With HSE06 hybrid DFT, we obtain for KSnSbAs2 (R3m, No. 160) an average volume per atom of 28.9 Å³ per atom.